Calculated properties

* Zr3Pt12Al in No. 123: DFT (r2SCAN) wavelength (dip in reflectance) 540 nm, reflectance (dip in reflectance) 55 %
* Ca2Ag3Ga4Al in No. 115: DFT (r2SCAN) wavelength (dip in reflectance) 440 nm, reflectance (dip in reflectance) 47 %
* Y2ScZn in No. 44: DFT (r2SCAN) wavelength (dip in reflectance) 620 nm, reflectance (dip in reflectance) 48 %
* Ti3Fe5 in No. 123: DFT (r2SCAN) wavelength (dip in reflectance) 530 nm, reflectance (dip in reflectance) 47 %
* PdTi2S4 in Fd-3m: DFT (r2SCAN) wavelength (dip in reflectance) 410 nm, reflectance (dip in reflectance) 26 %
* Mg4Pd5Sn in P4/mmm: DFT (r2SCAN) wavelength (dip in reflectance) 410 nm, reflectance (dip in reflectance) 39 %
* Hf2Zr3Zn in No. 123: DFT (r2SCAN) wavelength (dip in reflectance) 440 nm, reflectance (dip in reflectance) 46 %
* Mn2Am2O7 in Fd-3m: r2SCAN+U wavelength (dip in reflectance) 660 nm, reflectance (dip in reflectance) 10 %
* EuSn2P2 in No. 166: r2SCAN+rVV10 wavelength (dip in reflectance) 560 nm, reflectance (dip in reflectance) 42 %
* BaLaCl4 in C2/c: r2SCAN+rVV10 wavelength (dip in reflectance) 460 nm, reflectance (dip in reflectance) 12 %
* Nb2NiS5 in No. 63: r2SCAN+rVV10 wavelength (dip in reflectance) 510 nm, reflectance (dip in reflectance) 36 %
* Zr4C2BiAs in P-6m2: DFT (r2SCAN) wavelength (dip in reflectance) 440 nm, reflectance (dip in reflectance) 37 %
* CaIrAl2 in Pnma: DFT (r2SCAN) wavelength (dip in reflectance) 410 nm, reflectance (dip in reflectance) 42 %
* Zr3Zn4Ga2 in No. 12: DFT (r2SCAN) wavelength (dip in reflectance) 430 nm, reflectance (dip in reflectance) 41 %
* La4AgGa2 in No. 166: DFT (r2SCAN) wavelength (dip in reflectance) 520 nm, reflectance (dip in reflectance) 52 %
* YMg3Zn8 in No. 160: DFT (r2SCAN) wavelength (dip in reflectance) 600 nm, reflectance (dip in reflectance) 70 %